We ran MS-PBEl on AgRhP2O8 (C2/m) (remark: another spin order may be lower) and found that its total magnetic moment per formula unit is 0.76 μB.

When V3CrAl2C2 (vanadium chromium aluminum carbide) (P3m1) is calculated with r2SCAN, the magnetic moment is 0.00 μB per formula unit.

When BaCaGe (barium calcium germanide) (Pnma) is calculated with r2SCAN, the total magnetic moment is 0.00 μB/formula unit.

We ran r²SCAN+rVV10 on AgNbS2 (silver niobium sulfide) (R-3m) and found that its total spin moment is 0.00 μB/formula unit.

When strontium peroxide (I4/mmm) is calculated with r²SCAN+rVV10, the magnetic moment is 0.00 μB per formula unit.

When Ca2IrAlO6 (calcium iridium aluminum oxide) (C2/m) is calculated with r²SCAN+rVV10 (remark: another spin order may be lower), the magnetic moment is 2.00 μB per formula unit.

When Ca3HfO5 (calcium hafnium oxide) (C2/m) is calculated with r2SCAN, the net magnetic moment is 0.00 μB per formula unit.

We ran r²SCAN+rVV10 on Ag2S3 (silver sulfide) (Fdd2) and found that its total magnetic moment is 0.00 μB per formula unit.

When ZnFeCrO4 (zinc iron chromium oxide) (Imma) is calculated with r²SCAN+U, the total magnetic moment is 2.00 μB per formula unit.

We ran r²SCAN+rVV10 on MgBe2S3 (magnesium beryllium sulfide) (Cmc21) and found that its total magnetic moment is 0.00 μB per formula unit.

When Heusler SnMnRh2 is calculated with revPBE (remark: in its own antiferromagnetic order), the magnetic moment is 0.00 μB/formula unit.

We ran HSE06 on Ag2CuTaS4 (silver copper tantalum sulfide) (P-42m) and found that its magnetic moment per formula unit is 0.00 μB.

When TiReS4 (P-6m2) is calculated with r2SCAN (remark: another spin order may be lower), the magnetic moment is 0.75 μB/formula unit.

We ran rVV10 on NiV2F12 (P-1) and found that its magnetic moment is 2.00 μB per formula unit.

We ran r²SCANh on La8RhTi7Nb7MoO48 (P1) and found that its magnetic moment is 0.00 μB per formula unit.

When intermetallic Nb2CoIr5 (Amm2) is calculated with r2SCAN, the magnetic moment is 0.00 μB per formula unit.

We ran PBEsol on MnFe2F8 (I-42m) (remark: not the ground state) and found that its total magnetic moment per formula unit is 14.17 μB.

We ran r2SCAN on intermetallic CuMn3Ag2 (Pm) (remark: another spin order may be lower) and found that its net magnetic moment is 3.95 μB per formula unit.

When intermetallic Fe5CoPd3Pt (Pmm2) is calculated with r2SCAN (remark: another spin order may be lower), the total spin moment is 18.85 μB per formula unit.

We ran LDA on intermetallic PtMn (Pm-3m) (remark: not the ground state) and found that its total spin moment is 4.29 μB/formula unit.

We ran r2SCAN on VCeOSe2 (C2/m) and found that its magnetic moment per formula unit is 3.01 μB.

We ran r2SCAN on Cs2KYH6 (cesium potassium yttrium hydride) (P21) and found that its total magnetic moment per formula unit is 0.00 μB.

We ran r²SCAN+U on NaBa3FeO6 (sodium barium iron oxide) (R-3c) and found that its magnetic moment is 0.00 μB per formula unit.

When NaCu3Os4O12 (Im-3) is calculated with r²SCAN+U, the net moment is 0.00 μB per formula unit.